crystal & space group & method & highest Γ-point phonon frequency without LO-TO splitting (r2SCAN) [cm^-1] & r2SCAN most negative phonon frequency (0 if no imaginary modes) [cm^-1] & lowest optical phonon frequency ω_opt(Γ) in r2SCAN (< 0 if imaginary) [cm^-1] & highest r2SCAN phonon frequency [cm^-1] & r2SCAN frequency of the softest cell-doubling mode (imaginary shown as negative) [cm^-1] \\
\hline
monoclinic BaS8 & C2/c, No. 15 & r2SCAN, harmonic & 491 & -16 & 15 & 494 & -16 \\